Simulation summary

r²SCAN+rVV10 predicts that LiInSn2Se4 (C2/m) has a unit-cell volume of 393.1 Å³ and a number of atoms in the cell of 16.
B3LYP gives layered LiVO2 (R-3m) a unit-cell volume (hexagonal axes) of 109.8 Å³, a number of formula units Z of 3 and a volume per atom of 9.150 Å³.
PET-OMat-S (machine-learned potential) gives MoSiC2 (P-4m2) a unit-cell volume (Z = 1) of 46.86 Å³.
r²SCAN+D3(BJ) predicts that BaRaPd2O6 (P3m1) has a unit-cell volume of 152.2 Å³, a number of formula units Z of 1 and a volume per atom of 15.22 Å³.
GGA-PBEsol predicts that Na3Ag3Sb2 (R-3m) has a unit-cell volume (hexagonal axes, 24 atoms) of 599.0 Å³.
GFN1-xTB (tight binding) predicts that wurtzite beryllium selenide has a unit-cell volume of 68.15 Å³, a number of formula units Z of 2 and a volume per atom of 17.04 Å³.
PET-OMAD-S (machine-learned potential) predicts that SnSi2 (I4/mmm) has a unit-cell volume (6 atoms) of 112.8 Å³ and a volume per atom of 18.80 Å³.
PET-OMAD-S+D3(BJ) (machine-learned potential) gives ordered SnPtS3.5Se0.5 (P3m1) (remark: doubtful: it relaxed to a cell whose proportions differ from the given one's by over 8%) a unit-cell volume of 222.6 Å³ and a number of atoms in the cell of 12.
r²SCAN predicts that Hf5Zr2N2 (C2/m) has a unit-cell volume (18 atoms) of 327.1 Å³.
MACE-MPA-0 (machine-learned potential) predicts that Ba3Nb2SnO9 (P4/mmm) has a unit-cell volume (Z = 1) of 218.7 Å³ and a volume per atom of 14.58 Å³.
r²SCAN predicts that Y2Hg3Pb3 (Pmmm) has a unit-cell volume of 206.5 Å³ and a number of formula units Z of 1.
MACE-MPA-0 (machine-learned potential) gives Mg3CuO4 (Pm-3m) a unit-cell volume (8 atoms) of 76.72 Å³.
r²SCAN+U+rVV10 predicts that manganese monobromide (C2/m) has a unit-cell volume (Z = 4) of 204.6 Å³ and a volume per atom of 25.58 Å³.
GGA-PBEsol predicts that chalcopyrite zinc germanium arsenide has a unit-cell volume of 359.0 Å³ and a number of atoms in the cell of 16.
revPBE gives bcc tantalum a unit-cell volume of 37.12 Å³ and a number of atoms in the cell of 2.
PET-OMat-S (machine-learned potential) predicts that Ta2CrC2 (R-3m) has a unit-cell volume (hexagonal axes, 15 atoms) of 178.4 Å³.
GGA-PBEsol predicts that ordered Pt3Si0.75Ge0.25 (Cm) has a unit-cell volume (32 atoms) of 471.1 Å³.
r²SCAN gives LaScSe2 (R-3m) a unit-cell volume (hexagonal axes, 12 atoms) of 289.7 Å³ and a volume per atom of 24.14 Å³.
PBEsol+D3(BJ) predicts that AgIn5 (P-62m) has a unit-cell volume (6 atoms) of 135.5 Å³.
DFT-LDA predicts that Sn2GeSi (I-42d) has a unit-cell volume of 424.6 Å³, a number of formula units Z of 4 and a volume per atom of 26.54 Å³.
HSE gives Nb3Ru4In (R-3m) a unit-cell volume (hexagonal axes) of 374.7 Å³ and a number of atoms in the cell of 24.
optB88-vdW gives gold(I) sulfide (Pn-3m) a unit-cell volume of 150.4 Å³ and a number of atoms in the cell of 6.
TM predicts that TaPt2Cu (I4/mmm) has a unit-cell volume of 116.8 Å³ and a number of formula units Z of 2.
SOGGA11 gives Mg4BiSbP2O12 (Amm2) a unit-cell volume of 540.8 Å³ and a number of atoms in the cell of 40.
r²SCAN gives CeSn3O8 (P2/c) a unit-cell volume of 300.7 Å³ and a number of formula units Z of 2.
GGA-PBE predicts that ordered K3P0.5As0.5 (P-6m2) has a unit-cell volume of 299.5 Å³, a number of atoms in the cell of 8 and a volume per atom of 37.44 Å³.
r²SCAN predicts that TiPtSiGe (Pmc21) has a unit-cell volume of 128.8 Å³ and a number of atoms in the cell of 8.
GGA-PBEsol predicts that HfPtNi4 (F-43m) has a unit-cell volume (Z = 4) of 296.4 Å³ and a volume per atom of 12.35 Å³.
r²SCAN predicts that InAl2As2Sb (Pm) has a unit-cell volume of 318.7 Å³ and a number of atoms in the cell of 12.
r²SCAN+rVV10 predicts that SnZr2CGe2 (P3m1) has a unit-cell volume (Z = 1) of 129.9 Å³.
r²SCAN+rVV10 gives ordered Hg0.5Cd0.5BeTe2 (I-4) a unit-cell volume (16 atoms) of 443.5 Å³ and a volume per atom of 27.72 Å³.
rVV10 gives C6H7N3OS (P21/c) a unit-cell volume of 740.9 Å³ and a number of formula units Z of 4.